Computed values

When P4/mmm TaRu(101)/Fddd Sc2Se3(001) is calculated with r2SCAN+rVV10 (remark: this method failed a lab check: work of separation), the W_sep is 1.72 J/m².

When P2/c MgWO4(010) on P212121 ZnO2H2(001) is calculated with r2SCAN+rVV10, the W_sep is 1.34 J/m², the shortest interatomic distance across the interface is 1.98 Å and the interface dipole potential is -0.840 eV.

When I4/mmm NbPd3(101)/P21/c TaON(100) is calculated with r2SCAN+rVV10 (remark: this method failed a lab check: work of separation), the W_sep is 2.48 J/m².

We ran r2SCAN+rVV10 on I4/mmm WSi2(001)/I-4 Ni3P(110) and found that its W_sep is 3.20 J/m², its shortest interatomic distance across the interface is 2.18 Å and its contact potential difference Φ(film) − Φ(substrate) is -0.26 eV.

We ran r2SCAN+rVV10 on P3121 BaZnO2(10-12)/Fd-3m Ge(110), fit 2 and found that its W_sep is 1.68 J/m², its shortest interatomic distance across the interface is 1.81 Å and its interface dipole potential is -1.93 eV.

When Pm-3m BaZrO3(100)/Fm-3m LaP(100), fit 2 is calculated with r2SCAN+rVV10, the W_sep is 0.882 J/m², the shortest interatomic distance across the interface is 2.46 Å and the interface dipole potential is -0.594 eV.

When I4/mmm In(101)/Pnnm Ti2Se(010), fit 2 is calculated with r2SCAN+rVV10, the W_sep is 1.96 J/m², the shortest interatomic distance across the interface is 2.86 Å and the contact potential difference Φ(film) − Φ(substrate) is 0.158 eV.

We ran r2SCAN+rVV10 on P-3m1 Ti2O(01-11)/Pmc21 AlGaN2(010) [wurtzite (10-10)] (remark: this method failed a lab check: work of separation) and found that its W_sep is 2.57 J/m².

When P63/mmc PdTe(10-10)/C2/m Ga2O3(100) is calculated with r2SCAN+rVV10 (remark: this method failed a lab check: work of separation), the W_sep is 0.320 J/m².

When Pm-3m BaZrO3(110)/Pnma P2O5(100) is calculated with r2SCAN+rVV10, the W_sep is 1.26 J/m², the shortest interatomic distance across the interface is 1.50 Å and the interface dipole potential is -1.50 eV.

We ran r2SCAN+rVV10 on Cmcm Gd3NbO7(100)/F-43m SiC(110) and found that its W_sep is 1.82 J/m² and its shortest interatomic distance across the interface is 1.67 Å.

We ran r2SCAN+rVV10 on P-3m1 PdTe2(0001) on I4/m Ti5Se4(110) and found that its W_sep is 0.843 J/m², its shortest interatomic distance across the interface is 2.71 Å and its contact potential difference Φ(film) − Φ(substrate) is 1.26 eV.